DFT results

FeF4 (Fdd2) was studied in HSE06, where its decrease in HSE06 E_g on switching to the FM configuration equals -0.16 eV and its E_g (HSE06, FM) equals 3.52 eV. Within HSE06, Cr2KNaO4 (R-3m) is found to have a decrease in HSE06 E_g on switching to the FM configuration of 0.57 eV and an E_g (HSE06, FM) of 4.22 eV. Within HSE06, Cs2F6MgMn (P4/mmm) is found to have a decrease in HSE06 E_g on switching to the FM configuration of 0.92 eV and an E_g (HSE06, FM) of 5.66 eV. Within HSE06, CrF6K2Zn (P4/mmm) is found to have a decrease in HSE06 E_g on switching to the FM configuration of 0.83 eV and an E_g (HSE06, FM) of 2.72 eV.